First-principles data

formula, symmetry, system, functional, result
CuNbO3, P2_1/c, -2% equibiaxial strain in (001), r2SCAN, longest distance from O to its first shell of neighbours 2.286 Å; strain normal to the (001) plane 2.678 %
K2ZrTiO6, Cm, +1.6% strain applied along the [100] axis, HSE06, longest distance from O to its first shell of neighbours 2.142 Å; mean transverse strain -0.430 %
SnSb2O6, C2/c, -1.6% equibiaxial strain in (001), r2SCAN, longest distance from O to its first shell of neighbours 2.085 Å; strain normal to the (001) plane 1.162 %